{"formula": "Li6MoN4", "sg": "No. 137", "xc": "r²SCAN", "E_f [eV atom⁻¹]": -0.86}
{"formula": "Cr4RhIr3", "sg": "Pmma", "case": "193Ir Mössbauer spectrum", "xc": "r²SCAN", "mean IS (vs. metallic Ir) [mm/s]": 1.18}
{"formula": "ScGa2", "sg": "No. 191", "xc": "BEEF-vdW", "lowest zone-center optical phonon frequency (negative if imaginary) [1/cm]": 40.32}
{"formula": "FeNiSb4", "sg": "No. 10", "xc": "r²SCAN", "volume [Å³ per atom]": 20.8}
{"formula": "MgAl2SiN4", "sg": "No. 121", "xc": "a model fitted to full electron-phonon transport (PBEsol, on bands fitted to HSE06's)", "optimal orientation-averaged p-type S²σ from a model fitted to full e-ph matrix elements [μW/(cm K²)]": 26}
{"formula": "delta2-molybdenum mononitride", "xc": "r²SCAN", "theoretical band gap [eV]": 0.00, "measured": "MoN (hexagonal, ordered, P63mc): band gap = 0 eV (a metal, no gap)"}
{"formula": "CaCr2S4", "sg": "No. 10", "case": "up-up-down spin configuration", "xc": "rev-vdW-DF2+U+SOC", "highest spin moment of any atom [μB]": 3.222, "largest orbital moment magnitude on any atom [μB]": 0.023, "ΔE relative to the FM-initialised state [meV per Cr atom]": -0.436}
{"formula": "MgCd7O8", "sg": "No. 156", "xc": "r²SCAN", "volume [Å³ per atom]": 15.6}
{"formula": "Ni3VS4", "sg": "P-43m", "xc": "r²SCAN", "ε2^inter(3 eV)": 10, "ε2^inter(5 eV)": 1.7}
{"formula": "Ti3CuZn2", "sg": "No. 123", "xc": "r²SCAN", "PDOS(EF) of titanium 3d orbitals per eV per atom of Ti": 0.87, "PDOS(EF) of copper 3d orbitals per eV per atom of Cu": 0.13, "PDOS(EF) of zinc 3d orbitals per eV per atom of Zn": 0.017}
{"formula": "Ag3Sb4Te8", "sg": "No. 12", "case": "Mössbauer signal from 121Sb nuclei", "xc": "r2SCAN+rVV10", "mean isomer shift δ with respect to InSb [mm/s]": -5.10}
{"formula": "diamond-cubic Ge", "sg": "Fd-3m", "case": "Ga on Ge's site next to S on Ge's site", "xc": "HSE", "pairing energy (energy released on pairing) for Fermi energy at the valence band edge [eV]": 1.04, "pairing energy (energy released on pairing) for Fermi energy at mid-gap [eV]": 0.96, "pairing energy (energy released on pairing) for Fermi energy at the conduction band edge [eV]": 0.56, "pairing energy (energy released on pairing) for neutral defects [eV]": 1.22}